Calculated properties

formula, space group, system, functional, remark, result
"amorphous aluminum silicon oxynitride (Si/(Al+Si) = 0.38, N/(N+O) = 0.43)", -, -, r2SCAN+rVV10, a learned potential made the glass; this method failed its lab check; its conductivities tend to be low, vibrational thermal conductivity at 100 K in the Allen–Feldman model 0.503 W m⁻¹ K⁻¹; vibrational thermal conductivity at 150 K in the Allen–Feldman model 0.796 W m⁻¹ K⁻¹; vibrational thermal conductivity at 200 K in the Allen–Feldman model 1.02 W m⁻¹ K⁻¹; vibrational thermal conductivity at 250 K in the Allen–Feldman model 1.18 W m⁻¹ K⁻¹; vibrational thermal conductivity at 400 K in the Allen–Feldman model 1.46 W m⁻¹ K⁻¹; vibrational thermal conductivity at 500 K in the Allen–Feldman model 1.55 W m⁻¹ K⁻¹
ordered SrPbGeSb1.5As0.5, Cm, -, r2SCAN, -, ρ_calc 6.339 g/cm³; mean nearest-neighbor separation 2.930 Å; lattice parameter a 18.70 Å; lattice parameter b 4.381 Å; c 7.583 Å; conventional unit-cell parameter β 97.78 deg
SrNi2Sn2, P4/nmm, -, r2SCAN, -, Vzz(Sr) 1.10 ×10²¹ V/m²; strontium electric field gradient (EFG) asymmetry parameter 0.00; unsigned quadrupole coupling constant (QCC) of Sr 8.09 MHz; highest nuclear quadrupole resonance frequency of strontium 1.35 MHz
h-BN, P63/mmc, N on B's site next to a vacancy of B, HSE06, the host may rearrange around N_B–v_B(-3); N_B–v_B(-3) may not be converged; shallow levels aren't counted, lower limit of the stable charge-state range -3 e
CaY15O24, C2, -, r2SCAN, -, stiffness coefficient c44 67.2 GPa; stiffness coefficient c55 44.4 GPa; stiffness coefficient c66 66.2 GPa; stiffness coefficient c15 0.4 GPa; stiffness coefficient c25 -1.8 GPa; stiffness coefficient c35 2.8 GPa
CsMgMn2Cl8, P-3, -, HSE06, -, theoretical single-spin-channel band gap 6.00 eV
Ag2MgSnS4, I-42m, -, r2SCAN, -, G 15 GPa; Young's modulus E 41 GPa
barium metaantimonate, P-31m, "K_Ba, growth conditions most conducive to defect formation", r2SCAN with HSE06 band edges, further charges may be stable, defect formation energy E^f for a mid-gap Fermi level 0.62 eV
Y12Cu5In, Immm, -, r2SCAN, -, formation energy from the elements -0.2 eV atom⁻¹
K2AgSb, Cmcm, "under uniaxial strain of -2.25% in the [100] direction, other dimensions fixed", r2SCAN, -, lowest optical phonon frequency at Γ (imaginary shown as negative) 56.47 cm-1; mean high-frequency relative permittivity 6.519; n∞ (orientational average) 2.553
Bi3GaS6, Cmc21, Mg on Ga's site, HSE06, -, (-1/+1) CTL above the VBM 0.99 eV; (-1/+1) CTL below the CBM 1.15 eV
BaSr4SnS6, C2/m, -, SOGGA, -, formation energy from the elements -1.8 eV atom⁻¹
Ba2Mg4ZnIn3, P-4m2, -, r2SCAN, -, plasma frequency 4.11 eV; square root of the mean-square Fermi velocity 5.46 ×10⁵ m/s; ρ0 × λ 17.2 ×10⁻¹⁶ Ω m²; smallest intraband plasma frequency 3.60 eV; max. plasma freq. 4.33 eV; electrical resistivity times electron mean free path (ρ·λ) for transport along the best axis 15.2 ×10⁻¹⁶ Ω m²
ZrTaAlC, P63mc, -, r2SCAN, -, stiffness coefficient c11 328 GPa; stiffness coefficient c12 80.5 GPa; stiffness coefficient c13 104 GPa; stiffness coefficient c33 278 GPa; stiffness coefficient c44 131 GPa
3R-molybdenum sulfoselenide, -, "V_Se, growth conditions most conducive to defect formation", r2SCAN+rVV10 with HSE06 band edges, -, formation energy E_f of the defect with charge 0 for a Fermi level at the top of the valence band 1.56 eV; formation energy E_f of the defect with charge -1 for a Fermi level at the top of the valence band 2.31 eV; formation energy E_f of the defect with charge -2 for a Fermi level at the top of the valence band 3.52 eV; formation energy E_f of the defect with charge -3 for a Fermi level at the top of the valence band 5.54 eV
Cs(NH3)NH2, Pnma, -, r2SCAN, -, mean Cs Bader volume 35.7 Å3; mean N Bader volume 19.0 Å3; mean H Bader volume 4.2 Å3